Calculated properties

r2SCAN+rVV10 gives Na6H2TeS (space group P4/mmm, No. 123) a unit-cell volume of 186.6 Å³, a number of formula units Z of 1 and a volume per atom of 18.66 Å³.

DFT (r2SCAN) predicts that AlGeSe3 (space group P-31m, No. 162) has a unit-cell volume (10 atoms) of 246.7 Å³.

DFT (PBE) gives Ag2TaNbO6 (space group R3) a unit-cell volume (hexagonal axes) of 375.6 Å³ and a number of formula units Z of 3.

PET-OMat-S (machine-learned potential) gives YB2C (space group Pmma) a unit-cell volume of 89.36 Å³ and a number of formula units Z of 2.